DFT results

nickel(II) orthosilicate (Ni2SiO4) (Fd-3m), temperature: 300, mass of: Ni, mass: 24.3 by Boltzmann equation in r2SCAN+U, with Ni's mass set to 24.3 (remark: without scattering by spins) → κl,avg (300 K, BTE, r2SCAN+U, mass of one element modified) 38.99 W/(m K), lattice thermal conductivity along the most conductive direction at 300 K from the Boltzmann transport equation (r2SCAN+U, atomic mass of one element changed) 38.99 W/(m K), lattice thermal conductivity along the least conductive direction at 300 K (BTE, r2SCAN+U, atomic mass of one element modified) 38.99 W/(m K), r²SCAN+U Boltzmann-transport phonon thermal conductivity anisotropy factor (maximum/minimum) at 300 K with one element's atomic mass altered 1.00, isotopically pure κ_lat at 300 K (orientational average, phonon BTE, r²SCAN+U, mass substitution on one element) 39.97 W/(m K), lattice thermal conductivity along the a axis at 300 K from the Boltzmann transport equation using r²SCAN+U, with the mass of one element altered 38.99 W/(m K)